Computed values

| Compound | Symmetry | System | Method | Remark | Result |
|---|---|---|---|---|---|
| Ga7AlO12 | P-1 | - | GW (G₀W₀@r²SCAN) | - | quasiparticle weight at the valence band maximum 0.79; CBM quasiparticle weight Z 0.85; calculated energy gap including spin-orbit interaction 5.17 eV |
| Fe2CuGe2 | Pmma | - | DFT-r2SCAN | - | intraband plasma frequency 2.19 eV; root-mean-square Fermi velocity 2.94 ×10⁵ m/s; ρλ 34.0 ×10⁻¹⁶ Ω m²; lowest Drude plasma frequency 2.06 eV; maximum plasma frequency 2.28 eV; ρ × λ (best axis) 31.0 ×10⁻¹⁶ Ω m² |
| Ag3Cl2F6Os | C2/m | - | DFT-r2SCAN | - | number of electrons in occupied 2p states per F atom 5.5; occupied F 2p band centre relative to the VBM -5.15 eV |
| Br5LaRa | C2/c | - | r²SCAN with spin–orbit coupling | - | spin-orbit-induced spin splitting in the valence band 0.00 meV; valence-band spin-splitting constant 0.00 eV Å; spin splitting of the conduction band 0.00 meV; linear spin-splitting coefficient of the conduction band 0.00 eV Å |
| O2Sn3Sr7 | Cmmm | - | DFT-r2SCAN | - | interband ε2 at 3 eV 8.8; interband ε2 at 5 eV 5.0 |
| HfNi4Ta | Imma | - | DFT-r2SCAN | - | intraband plasma frequency 3.93 eV; root-mean-square Fermi velocity 4.56 ×10⁵ m/s; ρλ 15.7 ×10⁻¹⁶ Ω m²; lowest Drude plasma frequency 2.92 eV; maximum plasma frequency 4.47 eV; ρ × λ (best axis) 12.0 ×10⁻¹⁶ Ω m² |
| AlGeZr | Cmcm | - | DFT-r2SCAN | - | absolute value of eQV_zz/h at the aluminum nucleus 0.599 MHz; highest NQR transition frequency for Al 0.179 MHz; principal component of the electric field gradient at the germanium site 16.0 ×10²¹ V/m²; ηQ(Ge) 0.37; absolute value of eQV_zz/h at the germanium nucleus 76.0 MHz; highest NQR transition frequency for Ge 12.5 MHz |
| AlCu2GaS2Se2 | C2 | - | DFT-r2SCAN | - | frequency of the strongest IR mode 417 cm⁻¹; integrated molar absorption coefficient of the strongest IR band 438 km/mol; total IR intensity 1989 km/mol; wavenumber of the highest-lying longitudinal polar phonon 441 cm⁻¹ |
| LaAgOS | P4/nmm | (101) surface, ending in La over AgO, from the bulk band edges | DFT-HSE06 | - | E_vac − E_VBM 4.0 eV |
| Ca2Ni9Y | R-3m | - | DFT-r2SCAN | metallic, and in good metals electrons carry most of the heat | K/μ 2.19; longitudinal sound velocity vL 5.43 km s⁻¹; speed of sound (transverse waves) 2.89 km s⁻¹; average sound speed v_avg 3.23 km s⁻¹; TD 398 K; amorphous limit of the lattice thermal conductivity 1.1 W/m-K |
| α-zirconium oxide phosphate | - | - | DFT-r2SCAN | - | minimum phosphorus–oxygen bond distance d_min 1.51 Å; minimum zirconium–oxygen bond distance d_min 2.01 Å |
| AsInSe3 | Cmc21 | - | DFT-HSE06 | - | calculated band gap 1.2 eV |
| GePt5Sb | P4/mmm | - | DFT-r2SCAN | - | shear modulus 24.6 GPa; modulus of elasticity 71.0 GPa; Poisson ratio 0.44; ρ_calc 16.7 g/cm³; bulk modulus 202 GPa; universal anisotropic index 9.3 |
| AsB2P | P-4m2 | superlattice with 1/1 periodicity | MGGAC | - | hole effective mass (harmonic mean over directions) 0.266 m0; median optical transition energy E_med 6.727 eV |
| brownmillerite Ca2GaMnO5 | Ima2 | - | DFT-r2SCAN | - | average volume per atom 12 Å³/atom |
| Cu2Au8Zn | C2/m | - | DFT-r2SCAN | - | intraband plasma frequency 7.67 eV; root-mean-square Fermi velocity 11.2 ×10⁵ m/s; ρλ 9.77 ×10⁻¹⁶ Ω m²; lowest Drude plasma frequency 7.53 eV; maximum plasma frequency 7.94 eV; ρ × λ (best axis) 9.16 ×10⁻¹⁶ Ω m² |
| HfTiW4N2 | P21/m | 2 + 2 superlattice | DFT-r2SCAN | - | density of electronic states g(E) within roughly 0.4 eV on either side of the Fermi level 0.542 states/eV per atom |
| TaSn2 | Fddd | (011) surface, ending in Sn over Ta | DFT-r2SCAN | - | azimuthally averaged tensile surface stress 1.4 N/m |
| RhYZn | Pnma | - | DFT-r2SCAN | - | Y 4d PDOS at EF (states/eV/Y atom) 0.60; Rh 4d PDOS at EF (states/eV/Rh atom) 0.32; Zn 3d PDOS at EF (states/eV/Zn atom) 0.009 |
| Pb2Te3 | C2/c | holes | HSE06 with spin–orbit coupling | - | maximum S²σ/τ at 300 K 16 ×10¹⁰ W/(m K² s); maximum S²σ/τ at 600 K 38 ×10¹⁰ W/(m K² s); maximum S²σ/τ at 900 K 55 ×10¹⁰ W/(m K² s) |
| La4PtAsTe2 | P2/m | - | r²SCAN+rVV10 | - | La 5d PDOS at EF (states/eV/La atom) 1.09; La 4f PDOS at EF (states/eV/La atom) 0.091; Pt 5d PDOS at EF (states/eV/Pt atom) 0.14; As 4s PDOS at EF (states/eV/As atom) 0.003; As 4p PDOS at EF (states/eV/As atom) 0.092; Te 5s PDOS at EF (states/eV/Te atom) 0.012 |
| La4GeAsN | Cmcm | - | r²SCAN+rVV10 | - | product of resistivity and electron mean free path along the least favourable axis 69.6 ×10⁻¹⁶ Ω m²; current spin polarization 12 % |
| O7RuY3 | Amm2 | - | DFT-r2SCAN | - | bandgap pressure coefficient αP -3.2 meV/GPa; calculated bandgap volume deformation potential αV 0.38 eV; calculated hydrostatic deformation potential of the lowest direct gap (dE/d ln V) -0.36 eV; logarithmic derivative of the magnetic moment with respect to volume -0.03; bulk modulus 121 GPa |
| AsAu3Ca4 | I4/mmm | - | DFT-r2SCAN | - | hyperbolic spectral bandwidth Δ(ħω) 0.00 eV; mean interband ε″ (800–2500 nm) 11 |